DFT-PBEsol predicts that Ca2SeO (P4/mmm) (remark: doubtful: the cell and its end members may not have kept one structure) has a formation energy referenced to the Fm-3m phases of CaO and CaSe of 411.4 meV per atom.